Simulation summary

- monoclinic AuBiO7P2 [C2, no. 5]: GGA-PBEsol cell volume (22 atoms) 309.4 Å³
- tetragonal ClF2IPb2 [P4mm, no. 99]: r²SCAN+rVV10 unit cell volume 138.4 Å³, number of formula units Z 1, volume per atom 23.06 Å³
- Be3Zn3S4Te2 [P3m1]: GGA-PBEsol unit-cell volume 231.7 Å³, number of atoms in the cell 12, volume per atom 19.31 Å³
- C18H8S4 [P21/c]: HSE06+D3 conventional cell volume 1452 Å³, number of formula units Z 4, volume per atom 12.10 Å³
- orthorhombic B3GaP2Sb2 [Cmm2, no. 35]: MS2 unit-cell volume (16 atoms) 267.0 Å³
- tetragonal GaRu8 [I4/mmm, no. 139]: r²SCAN+rVV10 volume of the conventional unit cell (Z = 2) 244.2 Å³
- orthorhombic GaMg14Sb [Amm2, no. 38]: r²SCAN unit-cell volume (32 atoms) 711.4 Å³
- orthorhombic MoNbW [Fmm2, no. 42]: GGA-PBEsol unit-cell volume (Z = 4) 193.1 Å³, volume per atom 16.09 Å³
- cubic AlCoHfIr [F-43m, no. 216]: PET-OMat-S (machine-learned potential) unit-cell volume 239.6 Å³, number of atoms in the cell 16
- K2Ca(CO3)2 [R-3m]: r²SCAN0 cell volume V (hexagonal axes) 446.8 Å³, number of formula units Z 3
- cubic HgNi [Pm-3m, no. 221]: HISS volume of the conventional unit cell 29.81 Å³, number of formula units Z 1
- trigonal Cs6OSe2 [P-3m1, no. 164]: r²SCAN unit-cell volume (Z = 1) 348.3 Å³
- trigonal CdHgSeTe [P3m1, no. 156]: PET-OMat-S (machine-learned potential) unit-cell volume 133.6 Å³, number of formula units Z 1
- hexagonal CoSiTi [P-62m, no. 189]: r²SCAN unit cell volume (Z = 3) 114.4 Å³
- orthorhombic MoTiV2 [Immm, no. 71]: r²SCAN unit cell volume 118.2 Å³, number of atoms in the cell 8
- tetragonal Ba2GeO4 [I4/mmm, no. 139]: GGA-PBEsol unit-cell volume 204.4 Å³, number of atoms in the cell 14, volume per atom 14.60 Å³